Calculated properties

formula & symmetry & case & theory & remark & result \\
\hline
rhombohedral strontium calcium palladium oxide (Sr7CaPd2O12) & R32, rhombohedral & electron carriers & HSE06 + SOC & - & Seebeck coefficient at 300 K (doping 1e+18 per cm³) -754 μV/K; Seebeck coefficient at 300 K (doping 1e+19 per cm³) -555 μV/K; Seebeck coefficient at 300 K (doping 1e+20 per cm³) -358 μV/K; Seebeck coefficient at 300 K (doping 1e+21 per cm³) -169 μV/K \\
B2 TiOs & Pm-3m & electrons & HSE06 + SOC & - & Seebeck coefficient at 300 K (doping 1e+18 per cm³) -1 μV/K; Seebeck coefficient at 300 K (doping 1e+19 per cm³) -1 μV/K; Seebeck coefficient at 300 K (doping 1e+20 per cm³) -1 μV/K; Seebeck coefficient at 300 K (doping 1e+21 per cm³) -1 μV/K \\
trigonal lanthanum gallium aluminum oxide (La3Ga2AlO9) & P-3m1, trigonal & electron carriers & r²SCAN + SOC & - & Seebeck coefficient at 300 K (doping 1e+18 per cm³) -488 μV/K; Seebeck coefficient at 300 K (doping 1e+19 per cm³) -293 μV/K; Seebeck coefficient at 300 K (doping 1e+20 per cm³) -120 μV/K; Seebeck coefficient at 300 K (doping 1e+21 per cm³) -30 μV/K \\
monoclinic TeSeO4 & Cc, monoclinic & p-type conduction & r²SCAN + SOC & - & Seebeck coefficient at 300 K (doping 1e+18 per cm³) 694 μV/K; Seebeck coefficient at 300 K (doping 1e+19 per cm³) 496 μV/K; Seebeck coefficient at 300 K (doping 1e+20 per cm³) 300 μV/K; Seebeck coefficient at 300 K (doping 1e+21 per cm³) 117 μV/K \\
2H-tungsten(IV) selenide & P63/mmc, hexagonal & p-type conduction & r²SCAN + SOC & The undoped crystal's own electrons and holes change the coefficient by 10 μV/K or more up to 10¹⁸ per cm³ at 900 K, and the second set's often at heavier doping and lower temperature too. Those values hang on the gap, and on giving electrons and holes the same relaxation time. r2SCAN usually makes a gap too narrow. HSE06 gives these bands a gap of 1.40 eV & Seebeck coefficient at 300 K (doping 1e+18 per cm³) 470 μV/K; Seebeck coefficient at 300 K (doping 1e+19 per cm³) 276 μV/K; Seebeck coefficient at 300 K (doping 1e+20 per cm³) 134 μV/K; Seebeck coefficient at 300 K (doping 1e+21 per cm³) 36 μV/K \\
SrSn2F6 & C2/c & electrons & r²SCAN + SOC & - & Seebeck coefficient at 300 K (doping 1e+18 per cm³) -617 μV/K; Seebeck coefficient at 300 K (doping 1e+19 per cm³) -420 μV/K; Seebeck coefficient at 300 K (doping 1e+20 per cm³) -229 μV/K; Seebeck coefficient at 300 K (doping 1e+21 per cm³) -74 μV/K \\
CsK2Ho(PO4)2 & P-3m1 & electrons & HSE & - & Seebeck coefficient at 300 K (doping 1e+18 per cm³) -393 μV/K; Seebeck coefficient at 300 K (doping 1e+19 per cm³) -203 μV/K; Seebeck coefficient at 300 K (doping 1e+20 per cm³) -62 μV/K \\
orthorhombic magnesium zinc selenide (MgZnSe2) & Pmn21, orthorhombic & p-type conduction & HSE06 + SOC & - & Seebeck coefficient at 300 K (doping 1e+18 per cm³) 527 μV/K; Seebeck coefficient at 300 K (doping 1e+19 per cm³) 332 μV/K; Seebeck coefficient at 300 K (doping 1e+20 per cm³) 159 μV/K; Seebeck coefficient at 300 K (doping 1e+21 per cm³) 45 μV/K \\
orthorhombic SbAsS3 & Pnma, orthorhombic & p-type conduction & r²SCAN + SOC & - & Seebeck coefficient at 300 K (doping 1e+18 per cm³) 610 μV/K; Seebeck coefficient at 300 K (doping 1e+19 per cm³) 413 μV/K; Seebeck coefficient at 300 K (doping 1e+20 per cm³) 226 μV/K; Seebeck coefficient at 300 K (doping 1e+21 per cm³) 76 μV/K \\
hexagonal intermetallic YAuSn & P63mc, hexagonal & p-type conduction & HSE06 + SOC & - & Seebeck coefficient at 300 K (doping 1e+18 per cm³) -15 μV/K; Seebeck coefficient at 300 K (doping 1e+19 per cm³) -15 μV/K; Seebeck coefficient at 300 K (doping 1e+20 per cm³) -11 μV/K; Seebeck coefficient at 300 K (doping 1e+21 per cm³) 2 μV/K \\
rhombohedral potassium strontium chromium oxide (K2SrCr2O8) & R-3m, rhombohedral & electron carriers & HSE06 + SOC & - & Seebeck coefficient at 300 K (doping 1e+18 per cm³) -728 μV/K; Seebeck coefficient at 300 K (doping 1e+19 per cm³) -530 μV/K; Seebeck coefficient at 300 K (doping 1e+20 per cm³) -333 μV/K; Seebeck coefficient at 300 K (doping 1e+21 per cm³) -147 μV/K \\
Y4TiO4Se4 & C2/m & holes & HSE06 + SOC & - & Seebeck coefficient at 300 K (doping 1e+18 per cm³) 544 μV/K; Seebeck coefficient at 300 K (doping 1e+19 per cm³) 347 μV/K; Seebeck coefficient at 300 K (doping 1e+20 per cm³) 162 μV/K; Seebeck coefficient at 300 K (doping 1e+21 per cm³) 66 μV/K \\